1. ZrTa3C2 (No. 12): PET-MAD-S 1.6 (machine-learned potential) volume 14 Å³/atom
2. CrFe4Cu (No. 216): PET-OMat-S (machine-learned potential) softest optical mode frequency at q = 0 (negative if unstable) 91.71 cm-1
3. BaGeO3 (P212121), Sb on Ge's site: r2SCAN with HSE06 band edges emission linewidth at room temperature for hole capture by the 0 charge state 0.82 eV
4. LuCoGa5 (No. 123): DFT (r2SCAN) ε2 at 0.5 eV excluding the intraband (Drude) term 36, ε2 at 0.75 eV excluding the intraband (Drude) term 34, ε2 at 1 eV excluding the intraband (Drude) term 28, ε2 at 1.25 eV excluding the intraband (Drude) term 24, ε2 at 1.5 eV excluding the intraband (Drude) term 23, ε2 at 2 eV excluding the intraband (Drude) term 22
5. Fe2Pt (I41/amd): DFT (r2SCAN) PDOS(EF) of iron 3d orbitals per eV per atom of Fe 0.69, PDOS(EF) of platinum 5d orbitals per eV per atom of Pt 0.22
6. NaRh6Si4 (P-6m2): DFT (r2SCAN) ε2 at 3 eV excluding the intraband (Drude) term 12, ε2 at 5 eV excluding the intraband (Drude) term 8.1
7. LiY3GeS7 (P63): DFT (r2SCAN) effective mass of conduction electrons within the a–b plane 1.6 mₑ, conduction-band effective mass along c 0.39 mₑ
8. CaSr2As2 (No. 164): PET-MAD-S 1.6 (machine-learned potential) ΔHf -1.3 eV atom⁻¹